{"compound": "ordered Ga0.75Al0.25P0.25As0.75", "space_group": "Pmm2", "method": "PET-OMAD-S (machine-learned potential)", "unit cell volume (8 atoms) [Å³]": 176.8}
{"compound": "SrCaAuSb", "space_group": "F-43m", "method": "r²SCAN", "conventional cell volume [Å³]": 455.4, "number of formula units Z": 4}
{"compound": "Sn3Si2Ge", "space_group": "Imm2", "method": "PET-OMat-S+D3(BJ) (machine-learned potential)", "cell volume V (Z = 2) [Å³]": 329.7}
{"compound": "Zn2GeO4", "space_group": "R-3", "method": "r²SCAN+rVV10", "unit-cell volume (hexagonal axes) [Å³]": 1657, "number of formula units Z": 18}
{"compound": "Ba5CaMg6", "space_group": "Immm", "method": "r²SCAN", "unit cell volume [Å³]": 959.0, "number of atoms in the cell": 24, "volume per atom [Å³]": 39.96}
{"compound": "DySCl", "space_group": "R-3m", "method": "PBE", "cell volume V (hexagonal axes) [Å³]": 522.4, "number of formula units Z": 6}
{"compound": "TiMoGe2Si2", "space_group": "Amm2", "method": "SOGGA", "unit cell volume (12 atoms) [Å³]": 170.5}
{"compound": "CoIrAg14", "space_group": "Cmmm", "method": "PET-OMat-S (machine-learned potential)", "conventional cell volume [Å³]": 549.9, "number of atoms in the cell": 32}
{"compound": "TiWAl2", "space_group": "P4/mmm", "method": "PET-MAD-S 1.6 (machine-learned potential)", "cell volume V (4 atoms) [Å³]": 62.30}
{"compound": "BaMg4Si3", "space_group": "P4/mmm", "method": "r²SCAN", "unit cell volume (Z = 1) [Å³]": 183.4}
{"compound": "ordered Hg0.25Mg0.75S0.75Te0.25", "space_group": "R3m", "method": "PBEsol", "unit cell volume (hexagonal axes, 24 atoms) [Å³]": 610.3, "volume per atom [Å³]": 25.43}
{"compound": "CaMg5As4", "space_group": "P-3m1", "method": "PET-MAD-S 1.6 (machine-learned potential)", "unit cell volume [Å³]": 222.2, "number of formula units Z": 1}
{"compound": "RuCu4Al5", "space_group": "P4/m", "method": "OFR2", "cell volume [Å³]": 128.6, "number of atoms in the cell": 10}
{"compound": "NaLiS2", "space_group": "P63/mmc", "method": "SevenNet-l3i5 (machine-learned potential)", "unit cell volume [Å³]": 156.2, "number of formula units Z": 2, "volume per atom [Å³]": 19.52}
{"compound": "Sc2Mn2Fe15", "space_group": "R-3m", "method": "r²SCAN", "unit-cell volume (hexagonal axes) [Å³]": 766.6, "number of formula units Z": 3, "volume per atom [Å³]": 13.45}
{"compound": "ZrNiSi4", "space_group": "R-3m", "method": "PET-OMat-S (machine-learned potential)", "cell volume V (hexagonal axes) [Å³]": 285.8, "number of atoms in the cell": 18, "volume per atom [Å³]": 15.88}
{"compound": "ordered Sc0.4In0.2Al0.4N", "space_group": "R-3m", "method": "PET-MAD-S 1.6 (machine-learned potential)", "unit cell volume (hexagonal axes, 30 atoms) [Å³]": 309.4, "volume per atom [Å³]": 10.31}
{"compound": "YH2Cl", "space_group": "P6/mmm", "method": "PBE", "cell volume (4 atoms) [Å³]": 67.75}
{"compound": "CdZn3Se2STe", "space_group": "Cm", "method": "PET-OMAD-S (machine-learned potential)", "volume of the conventional unit cell [Å³]": 388.0, "number of formula units Z": 2}
{"compound": "Ba2In2O5", "space_group": "Ima2", "method": "PBEsol", "unit-cell volume [Å³]": 604.8, "number of formula units Z": 4}
{"compound": "PbCuO2", "space_group": "Cmmm", "method": "PBEsol", "unit cell volume [Å³]": 218.9, "number of formula units Z": 4}
{"compound": "LaZrB4", "space_group": "P6/mmm", "method": "PET-OMAD-S (machine-learned potential)", "unit cell volume (Z = 1) [Å³]": 69.83, "volume per atom [Å³]": 11.64}
{"compound": "Ni", "space_group": "Fm-3m", "method": "PBE", "unit-cell volume [Å³]": 43.49, "number of atoms in the cell": 4}
{"compound": "ZrVCu2Pb4", "space_group": "P4mm", "method": "PET-OMat-S (machine-learned potential)", "unit cell volume [Å³]": 173.6, "number of atoms in the cell": 8}